Simulation summary

With r2SCAN, we obtain for monoclinic barium cerium palladium oxide (Ba4CePd3O12) in #12 a volume of 15 Å³/atom. With rMS-RPBEl, we obtain for tetragonal intermetallic Y2Pd2Au(100) in #127 (t_film = 11.1 Å) (remark: doubtful: it includes the strain energy of another functional's geometry) a surface energy of 1.2 J/m2.